formula; space group; theory; remark; e34 [C/m²]; e36 [C/m²]
BaAg2SnSe2S2; C2; r2SCAN+rVV10 and r2SCAN; signs depend on the cell's orientation; 0.07; -0.04